With r2SCAN+U, we obtain for Na₂Ni₂TiO₅ in Pm (remark: the magnetic order is undecided) a magnetic moment of 0.00 μB per formula unit.
Calculations on ScMoO₄ in Pbcn with r2SCAN+U yield a total spin moment of 0.00 μB per formula unit.
Calculations on V₂Se₅ in P2₁/m with rVV10 (remark: another spin order may be lower) yield a total magnetic moment per formula unit of 1.21 μB.
With r2SCAN+rVV10, we obtain for C₅H₁₁CoNO₇S in P2₁ a total magnetic moment of 3.00 μB/formula unit.
Calculations on Rh2CoSn in I4/mmm with HSE yield a net moment of 2.40 μB/formula unit.
Calculations on MgPb2Fe2S5 in R3m with GGA-PBEsol (remark: another spin order may be lower) yield a net moment per formula unit of 7.86 μB.
With r2SCAN+U, we obtain for beta-cobalt(II) orthosilicate a total moment μ_tot of 0.00 μB per formula unit.
Calculations on Hf4FeCu3 in P4/mmm with optB88-vdW yield a magnetic moment of 0.43 μB per formula unit.
Calculations on FeIr2Pt in I-4m2 with r²SCAN yield a net magnetic moment of 3.64 μB/formula unit.
Calculations on BaMnSO in P2₁/m with HSEsol yield a total magnetic moment per formula unit of 0.00 μB.
Calculations on strontium hexafluorotitanate (SrTiF₆) in R-3m with HSE yield a magnetic moment of 0.00 μB/formula unit.
Calculations on Ca₂AlF₇ in Pnma with r²SCAN yield a total magnetic moment per formula unit of 0.00 μB.
Calculations on Ag₅Zn₄ in I4/mmm with r²SCAN yield a magnetic moment of 0.00 μB per formula unit.
With HSEsol, we obtain for TlYSe₂ in R-3m a net magnetic moment of 0.00 μB/formula unit.
Calculations on Sc₂FeC₂ in C2/m with AM05 (remark: other calculations of this phase find no net moment) yield a net magnetisation per formula unit of 0.58 μB.
With r²SCAN, we obtain for Hf₃NbAl₂ in P-3m1 a net magnetisation per formula unit of 0.00 μB.
Calculations on CrB in Cmcm with B3LYP (remark: in its own antiferromagnetic order) yield a magnetic moment per formula unit of 0.00 μB.
Calculations on Ba₂IrBiO₆ in P-1 with rev-vdW-DF2 (remark: other calculations of this phase find no net moment) yield a total magnetic moment of 2.03 μB/formula unit.
Calculations on NbV₂P in P4₂/n with r²SCAN yield a total magnetic moment per formula unit of 0.00 μB.
Calculations on K₂CuP in Cmcm with r2SCAN+rVV10 yield a total spin moment of 0.00 μB/formula unit.
Calculations on PaRuSiP₇ in P-3 with r²SCAN yield a net moment per formula unit of 0.00 μB.
With r2SCAN+rVV10, we obtain for K₂Ac₂PaTe₆ in C2/m a magnetic moment of 1.00 μB/formula unit.
With GGA-PBE, we obtain for V₃Au₂Zn in I-42d a net moment of 0.00 μB/formula unit.
With GGA-PBEsol, we obtain for Ti4CrC4 in I4/m (remark: other calculations of this phase find no net moment) a total spin moment per formula unit of 1.74 μB.